compound	symmetry	system	method	result
YSO	Cmce, No. 64	(1 1 0) surface plane, 7.7 Å film	DFT-PBEsol	surface energy γ 1.18 J/m2
C8H6Cl3NO	Pc	-	hybrid DFT (HSE06)	computed E_g 4.30 eV